Within GGA-PBEsol, Mn3Co3Ni2 (Immm) (+3% biaxial strain in (100), no Poisson relaxation) is found to have a N(E) within ~0.2 eV of EF of 1.145 states/eV per atom, a near-EF spin polarization of 26.69 %, a maximum local spin moment of 2.873 μB, a strain energy per atom of 22.22 meV atom⁻¹ and a mean in-plane stress σ∥ (positive = tensile) of 10.34 GPa.

Within r2SCAN meta-GGA, C8H2I4O4 (C2/m) (at 4.5 GPa) is found to have a calculated bandgap of 1.92 eV.

Within GGA-PBEsol, Zr2PtAl3 (P3m1) (on the lattice of Ti2PtAl3) (remark: without LO-TO splitting) is found to have a highest phonon wavenumber at q = 0 (without LO–TO splitting) of 433 cm^-1.

Within r²SCAN+rVV10, Pb3BrCl5 (C2/m) is found to have an average Bader volume per Pb atom of 24.9 Å3, an average Bader volume per Br atom of 41.4 Å3 and an average Bader volume per Cl atom of 35.7 Å3.

Within r²SCAN+rVV10, Cr4GeTe8 (F-43m) is found to have a 1D u_rms(Cr) at 0 K of 0.046 Å, a 1D u_rms(Ge) at 0 K of 0.043 Å and a 1D u_rms(Te) at 0 K of 0.040 Å.

Y2AuZn4Al3 (P-4m2) was studied in r2SCAN meta-GGA, where its absorption cross section per particle volume (C_abs/V) for a small sphere immersed in water, 400 to 700 nm equals 15 μm²/μm³ and its absorption cross section per particle volume (C_abs/V) for a small sphere immersed in water, 700 to 1350 nm equals 6.4 μm²/μm³.

Within r2SCAN meta-GGA, CoTi6N3 (P21/m) is found to have an avg. Bader charge (Co) of -1.77 e, an avg. Bader charge (Ti) of 1.25 e and an avg. Bader charge (N) of -1.91 e.

Within HSEsol, the (110) InCu3O2 surface (Cmce) (6.9-Å-thick slab) is found to have a surface IP of 5.06 eV.

Within r²SCAN+rVV10, P-6m2 WN(10-12) on P4mm BaTiO3(100) is found to have a minimum interfacial distance of 1.91 Å and an interfacial dipole energy of -0.02 eV.

Within r2SCAN meta-GGA, Ac2B15 (R-3m) is found to have a density of 5.54 g/cm3, a formation energy with respect to competing phases of -8 meV atom⁻¹, a crystal binding energy relative to isolated atoms of 6.38 eV/atom and a N(EF) of 0.07 per eV per atom.

Within r2SCAN meta-GGA, Be2SeS (I-42d) is found to have an electric field gradient Vzz at Be of -0.042 ×10²¹ V/m², an EFG asymmetry (Be) of 0.73, a Be NQCC (absolute value) of 0.054 MHz, a maximum beryllium nuclear quadrupole resonance (NQR) frequency of 0.029 MHz, an electric field gradient Vzz at Se of -1.20 ×10²¹ V/m² and an EFG asymmetry (Se) of 0.00.

rock-salt AgCl was studied in r2SCAN meta-GGA, where its formation energy per atom equals -0.64 eV/atom. Experiment gives AgCl (Fm-3m) a formation enthalpy of -127 kJ/mol, or -0.658 eV/atom (cubic, 293 K).